formula  symmetry  case  theory  remark  result
Ag-Sn-Bi compound AgSn2Bi  #123  -  r²SCAN+rVV10  -  maximum ρλ over the transport axes 11.0 ×10⁻¹⁶ Ω m²
Ca4Al3Si (calcium aluminum silicide)  #25  -  r2SCAN meta-GGA  -  mean Bader atomic volume of calcium 16.4 Å^3; mean Bader atomic volume of aluminum 36.5 Å^3; mean Bader atomic volume of silicon 43.0 Å^3
Y-Au-Al compound Y2AuAl  #123  -  r2SCAN meta-GGA  -  ħω_p (intraband, unscreened) 4.20 eV; lowest bare plasma energy over all polarisations 4.00 eV; energy of the lowest plasmon mode 12.82 eV; localized surface plasmon resonance quality factor −ε1/ε2 at 633 nm 0.22; solar absorptance of an opaque sample 43 %; VLT (10 nm film) 26 %
Mg2P2Se6  R-3  O on Se's site, in the growth that favours it most  r²SCAN+rVV10 with HSE06 band edges  further charges may be stable  defect formation enthalpy with the Fermi energy at midgap 1.01 eV
Sc-Au-Zn compound Sc6Au5Zn  #65  -  r2SCAN meta-GGA  -  L* 67; redness (a*) 9; CIELAB b* (+ yellow, − blue) 7; CIELAB chroma C* 11
α-gallium mononitride  -  nitrogen interstitial complexed with a sulfur atom occupying a nitrogen lattice site  HSE06 hybrid DFT  -  Eb for Fermi level in the middle of the gap (> 0 is attractive) -0.73 eV; Eb for Fermi level at the conduction band minimum (> 0 is attractive) 0.67 eV; Eb for neutral pair from neutral constituents (> 0 is attractive) 1.27 eV
V2Ni9Cu  P4/mmm  -  r2SCAN meta-GGA  -  mean Bader atomic volume of vanadium 8.9 Å^3; mean Bader atomic volume of nickel 11.2 Å^3; mean Bader atomic volume of copper 10.7 Å^3
CaSn2O5 (calcium tin oxide)  #63  -  r2SCAN meta-GGA  -  electronic part of the relative permittivity (εel) 3.67; ionic dielectric constant 5.73; real part of the refractive index 1.92; optical birefringence 0.034; sub-bandgap reflectance 0.099; electronic polarisability 12.8 Å³ per formula unit
TeSe  #1  bromine atom occupying a selenium lattice site, Wyckoff 1a (0.5, 0.23, 0.68), at the chemical potential limit that most favors the defect  r²SCAN+rVV10 with HSE06 band edges  further charges may be stable  energy of formation for net charge +1 with the electron chemical potential at the VBM 0.68 eV; energy of formation for net charge 0 with the electron chemical potential at the VBM 1.41 eV
Ag on Ga2AsP(001)  -  -  r2SCAN meta-GGA  -  interfacial energy γ 0.950 J/m²
In5GaN6  P31m  -  PET-OMat-S (machine-learned potential)  -  Tr(κL)/3 at room temperature 54.72 W m-1 K-1; κL perpendicular to c at room temperature 51.84 W m-1 K-1; lattice thermal conductivity κL along c at room temperature 60.48 W m-1 K-1; Tr(κL)/3 at room temperature with zero isotopic mass variance 55.54 W m-1 K-1
BiIrS (bismuth iridium sulfide)  #29  -  r2SCAN meta-GGA  -  elastic tensor component C11 277 GPa; elastic tensor component C12 72.0 GPa; elastic tensor component C13 69.4 GPa; elastic tensor component C22 280 GPa; elastic tensor component C23 71.0 GPa; elastic tensor component C33 269 GPa
MgMnGe (magnesium manganese germanide)  #129  -  r2SCAN meta-GGA  -  energy gain of noncollinear order over the lowest collinear state 23.8 meV per magnetic atom; energy lowering due to spin noncollinearity with the structure frozen 19.3 meV per magnetic atom; noncoplanar stabilization energy relative to the most stable coplanar or collinear spin configuration 0.0 meV per magnetic atom; energy gain of the lowest magnetic state found (collinear or noncollinear) over the trial's own order 23.8 meV per magnetic atom; angle between the nearest non-collinear spins 119 deg; net magnetisation per magnetic atom with non-collinear spins allowed 1.74 Bohr magnetons
cubic boron monophosphide  -  aluminum atom occupying a boron lattice site, under the most favorable growth conditions for the defect  r²SCAN with HSE06 band edges  -  energy of formation for net charge 0 with the electron chemical potential at the VBM 2.59 eV
Ca-Li-Au-In compound Ca2LiAuIn4  #38  -  HSEsol+SOC  -  calculated electronic band gap 0.0 eV
AgTiS2O8  #12  -  r²SCAN+U  -  mean Bader atomic volume of silver 20.1 Å^3; mean Bader atomic volume of titanium 8.2 Å^3; mean Bader atomic volume of sulfur 3.5 Å^3; mean Bader atomic volume of oxygen 15.0 Å^3
TaON  C2/m  N 1s core level  HSE06 hybrid DFT  -  core-electron binding energy (CEBE) measured from the VB top 393.64 eV
Nb2MoO8 (niobium molybdenum oxide)  #8  -  HSE06 hybrid DFT  -  calculated electronic band gap 2.9 eV
Ca2SbBr  C2/c  -  r²SCAN+rVV10  -  energy spacing of the two uppermost valence bands 0.26 eV
Ti6GaSn  Amm2  -  r2SCAN meta-GGA  -  ρ_calc 5.72 g/cm^3
CdGeBr4  #12  -  DD-PBE0  -  calculated electronic band gap 3.6 eV
ScSI  #59  r2SCAN+rVV10 optimized structure  G0W0 and the Wannier-Mott model, for the lowest exciton, which may be dark or indirect  estimated for the indirect exciton, with the direct one at 3.33 eV, and with the binding by the Wannier–Mott model  calculated optical band gap 3.23 eV
ordered Mg0.5Zn0.5Te  #115  (1+1) SL  DFT (PBEsol)  -  calculated electronic band gap 1.5 eV
BeZnSi2As4  C2  -  PBEsol+D3(BJ)  -  calculated electronic band gap 0.9 eV